Compound; Space group; System; Theory; Result
Ba4TeI4; C2/m, monoclinic; -; r2SCAN+rVV10; "electric field gradient (EFG) V_zz at tellurium nuclei 1.40 ×10²¹ V/m²; tellurium electric field gradient (EFG) asymmetry parameter 0.24"
weberite-type La3TaO7; Cmcm; holes; HSE06+SOC; "max. power factor/τ (T = 300 K) 7.9 ×10¹⁰ W/(m K² s); max. power factor/τ (T = 600 K) 17 ×10¹⁰ W/(m K² s); max. power factor/τ (T = 900 K) 20 ×10¹⁰ W/(m K² s)"
Cs2AmCl4; I4/mmm, tetragonal; -; r2SCAN+rVV10; formation energy per atom -2.41 eV per atom
AlB2NSb2; P3m1, trigonal; -; PET-MAD-S 1.6 (machine-learned potential); lowest optical phonon frequency at Γ (imaginary shown as negative) 77.47 1/cm
K2NiAs2; Cmcm, orthorhombic; -; hybrid DFT (HSE06); calculated bandgap energy 1.40 eV
KGeH3; P21/m, monoclinic; -; PBEsol+D3(BJ); harmonic average of the effective mass of holes over crystal directions 1.127 m_0
RbMn(PO4)2; P-1; -; r2SCAN+U; "O 2p electron count per atom (filled states) 4.9; VBM-referenced center of mass of the occupied O 2p partial DOS -2.86 eV"
Ti6IrGe2; P-62m, hexagonal; -; DFT (r2SCAN); electronic density of states N(E_F) with SO coupling 0.61 per eV per atom